First-principles data

rhombohedral AuPtPd2Ba6 (R3) by r2SCAN → unit-cell volume (hexagonal axes, 30 atoms) 1224 Å³